Simulation summary

formula; space group; theory; result
HgO2; C2/m; optB86b-vdW; "cell volume (Z = 2) 93.72 Å³; volume per atom 15.62 Å³"
CdTiO2Te; P4/mmm; DFT-PBEsol; volume of the conventional unit cell (5 atoms) 86.24 Å³
RbInS2; C2/c; vdW-DF2; volume of the conventional unit cell (64 atoms) 2063 Å³
Fe5Ir; P4/mmm; DFT-PBEsol; "volume of the conventional unit cell (Z = 1) 69.05 Å³; volume per atom 11.51 Å³"
FeIr5; Cmmm; DFT (r2SCAN); "volume of the conventional unit cell 167.0 Å³; number of atoms in the cell 12"
NbRuC; P4/nmm; r²SCAN+SOC; "unit cell volume 73.62 Å³; number of atoms in the cell 6"
BaMg; Fd-3m; r²SCAN+SOC; "unit cell volume 581.2 Å³; number of atoms in the cell 16; volume per atom 36.32 Å³"
Ca2Nb2O7; Cc; DFT (r2SCAN); "unit cell volume 569.8 Å³; number of formula units Z 4"
PbCd2SnSe4; Pmmm; DFT (LDA); "unit cell volume 194.1 Å³; number of formula units Z 1"
RuCrSb2; Pmc2_1; SevenNet-0 (machine-learned potential); volume of the conventional unit cell (8 atoms) 150.1 Å³
ZrW4C5; P-6m2; MACE-MPA-0 (machine-learned potential); "unit-cell volume 107.7 Å³; number of atoms in the cell 10"
MnGeP2; I-42d; HSEsol; "volume of the unit cell 329.0 Å³; number of formula units Z 4"
HfTiZr2S8; C2/m; MACE-MPA-0 (machine-learned potential); unit-cell volume (24 atoms) 551.2 Å³
Ta5Ti3; P4/mmm; PET-OMAD-S (machine-learned potential); "unit cell volume 136.9 Å³; number of formula units Z 1; volume per atom 17.11 Å³"
HfZrCSi; Pmc2_1; MACE-MPA-0 (machine-learned potential); "unit-cell volume 115.6 Å³; number of formula units Z 2"
MnAl; Pm-3m; DFT-PBEsol; volume of the unit cell (2 atoms) 24.74 Å³
LiLaW2O8; P-1; hybrid DFT (HSE06); cell volume V (Z = 2) 322.8 Å³
VMoCo2Si2; Pmn2_1; DFT-PBEsol; "unit cell volume 143.8 Å³; number of formula units Z 2"
CoSe; P6_3/mmc; DFT-PBEsol; unit-cell volume (4 atoms) 55.73 Å³
Y5AlP6; P-6m2; PET-MAD-S 1.6+D3(BJ) (machine-learned potential); "volume of the conventional unit cell 318.5 Å³; number of atoms in the cell 12"
LaAuSn; F-43m; DFT (r2SCAN); "unit cell volume 338.3 Å³; number of formula units Z 4; volume per atom 28.20 Å³"
KGa5Ge3Si12Se4; P-3m1; r²SCAN+rVV10; "cell volume (50 atoms) 1160 Å³; volume per atom 23.21 Å³"
In5N2PSb2; Imm2; MACE-MPA-0 (machine-learned potential); "cell volume V 488.7 Å³; number of atoms in the cell 20"
KPbCl5; I4mm; DFT (r2SCAN); "unit-cell volume (14 atoms) 818.9 Å³; volume per atom 58.49 Å³"